Calculated properties

| compound | space group | functional | result |
|---|---|---|---|
| orthorhombic CaSnSe3 | Pnma | r2SCAN | unit cell volume (20 atoms) 519.4 Å³ |
| tetragonal NbVPd2 | P4/mmm | r2SCAN | unit cell volume 60.01 Å³; number of atoms in the cell 4 |
| tetragonal Ca2Sn2SeS3 | I4/mmm | PBEsol | unit cell volume 382.5 Å³; number of atoms in the cell 16 |
| orthorhombic Zr2IrCo | Cmcm | r2SCAN | unit cell volume (16 atoms) 278.4 Å³ |
| orthorhombic K2Li2ZrTe4 | C222 | r2SCAN | unit cell volume 628.7 Å³; number of atoms in the cell 18 |
| LiGeSbO5 | P-1 | r2SCAN | unit cell volume (Z = 2) 186.9 Å³; volume per atom 11.68 Å³ |
| tetragonal CaRhGeSi2 | I4mm | PBEsol | unit cell volume 175.7 Å³; number of atoms in the cell 10 |
| KAu2PSe4 | I222 | HSE06 | unit cell volume (Z = 2) 473.7 Å³; volume per atom 29.60 Å³ |
| rhombohedral Hf3Si3N8 | R3 | PET-OMAD-S (machine-learned potential) | unit cell volume (hexagonal axes) 485.4 Å³; number of atoms in the cell 42 |
| AcBrCl2 | Pm | r²SCAN+rVV10 | unit cell volume 240.1 Å³; number of atoms in the cell 8 |
| monoclinic lithium tetrachloroaluminate (LiAlCl4) | P2_1/c | r²SCAN0 | unit cell volume 589.2 Å³; number of formula units Z 4 |
| rhombohedral ScYAsSb | R3m | r2SCAN | unit cell volume (hexagonal axes, Z = 3) 299.9 Å³ |
| ScIn2AlN4 | P2/m | PBEsol | unit cell volume 89.31 Å³; number of atoms in the cell 8; volume per atom 11.16 Å³ |
| KIO3 | R3 | r2SCAN | unit cell volume (hexagonal axes, Z = 12) 1067 Å³; volume per atom 17.79 Å³ |
| hexagonal LaNdH2I4 | P-6m2 | r²SCAN+rVV10 | unit cell volume (8 atoms) 233.4 Å³ |
| orthorhombic GaAlNSb | P222_1 | r2SCAN | unit cell volume (Z = 2) 146.5 Å³ |
| tetragonal CaAgZnSi2 | I-4m2 | r2SCAN | unit cell volume (10 atoms) 184.0 Å³ |
| rhombohedral LiMoO3 | R3c | vdW-DF3-opt2 | unit cell volume (hexagonal axes) 307.8 Å³; number of formula units Z 6; volume per atom 10.26 Å³ |
| Ta2VRu | P4/mmm | r2SCAN | unit cell volume 62.32 Å³; number of formula units Z 1 |
| trigonal PdAuPtSn2 | P3m1 | r²SCAN+rVV10 | unit cell volume (Z = 1) 96.64 Å³ |
| monoclinic Pd3AgSb | P2_1/m | r2SCAN | unit cell volume 166.0 Å³; number of formula units Z 2 |
| monoclinic Na2BiSbTe4 | C2/m | PBEsol | unit cell volume (Z = 2) 503.4 Å³ |
| tetragonal Hf2TiInB | P4/mmm | r2SCAN | unit cell volume 91.45 Å³; number of atoms in the cell 5; volume per atom 18.29 Å³ |
| GaAlN2 | Pna21 | r2SCAN | unit cell volume 174.2 Å³; number of formula units Z 4 |